Calculated properties

## dipraseodymium trioxide [No. 164]
DFT-HSE06 results
remark: other calculations of this phase find no net moment
total magnetic moment: 4.0 μB/formula unit

## Rb₄GeO₄ [No. 15]
DFT-HSE06 results
total magnetic moment: 0.00 μB/formula unit

## MnFeCo6 [P4/mmm]
DFT-PBE results
remark: doubtful
total magnetic moment: 13.35 μB/formula unit

## LaFeMnSi2 [F222]
DFT-r2SCAN results
remark: doubtful; another spin order may be lower
total magnetic moment: 2.09 μB/formula unit

## ReP3 [Pnma]
DFT-r2SCAN results
total magnetic moment: 0.00 μB/formula unit

## MnCu₃N [No. 123]
DFT-PBEsol results
remark: not the ground state
total magnetic moment: 2.97 μB/formula unit

## MgZn₂As₂ [No. 73]
DFT-r2SCAN results
total magnetic moment: 0.00 μB/formula unit

## CuZnGaSe₃ [No. 8]
r2SCAN+rVV10 results
total magnetic moment: 0.00 μB/formula unit

## CrNbSe₄ [No. 156]
r2SCAN+rVV10 results
remark: the magnetic order is undecided
total magnetic moment: 0.00 μB/formula unit

## Mn₂CoAl [No. 216]
optB86b-vdW+SOC results
total magnetic moment: 6.96 μB/formula unit

## Cu₄VO₄ [No. 11]
r2SCAN+U results
total magnetic moment: 0.00 μB/formula unit

## Pt₅GeP [No. 123]
DFT-r2SCAN results
total magnetic moment: 0.00 μB/formula unit

## EuPd2Si2 [I4/mmm]
rVV10 results
remark: in its own antiferromagnetic order
total magnetic moment: 0.00 μB/formula unit

## monoclinic barium bismuth oxide [No. 12]
DFT-HSE06 results
total magnetic moment: 0.00 μB/formula unit

## CuInAsO3I [P-1]
r2SCAN+rVV10 results
total magnetic moment: 0.00 μB/formula unit

## Mg₅In [No. 8]
DFT-r2SCAN results
total magnetic moment: 0.00 μB/formula unit

## MgNiO(OH)F [No. 59]
r2SCAN+U results
total magnetic moment: 0.00 μB/formula unit

## Ra₃MoN₄ [No. 61]
DFT-r2SCAN results
total magnetic moment: 0.00 μB/formula unit

## K2HgNiF6 [Fm-3m]
DFT-r2SCAN results
total magnetic moment: 0.00 μB/formula unit

## CuInF₄ [No. 166]
PBE+U results
total magnetic moment: 0.00 μB/formula unit

## Ca₁₀CoCr₉O₄₀ [No. 119]
r2SCAN+U results
remark: the magnetic order is undecided
total magnetic moment: 3.0 μB/formula unit

## EuAu₅ [No. 191]
DFT-PBE results
total magnetic moment: 7.01 μB/formula unit

## L12 Ni₃Fe
revTPSS results
total magnetic moment: 4.86 μB/formula unit

## IrRh₂Fe₃Cu₂ [No. 69]
DFT-PBEsol results
remark: another spin order may be lower
total magnetic moment: 10.13 μB/formula unit

## NiHfCl6 [R-3]
r2SCAN+U results
total magnetic moment: 0.00 μB/formula unit

## caesium tetraiodocadmate [No. 125]
r2SCAN+rVV10 results
total magnetic moment: 0.00 μB/formula unit

## CoCuPd₈ [No. 65]
DFT-HSE06 results
remark: another spin order may be lower
total magnetic moment: 4.67 μB/formula unit

## CsMnBiCl₆ [No. 149]
DFT-r2SCAN results
total magnetic moment: 5.00 μB/formula unit

## YMg₂Ru₂ [No. 139]
DFT-PBEsol results
total magnetic moment: 0.00 μB/formula unit

## UPtIn [No. 189]
optB88-vdW results
remark: other calculations of this phase find no net moment
total magnetic moment: 2.16 μB/formula unit

## ZrO(OH)₂·6H₂O [No. 10]
r2SCAN+rVV10 results
total magnetic moment: 0.00 μB/formula unit

## Nb₂BeGe₂ [No. 127]
DFT-r2SCAN results
total magnetic moment: 0.00 μB/formula unit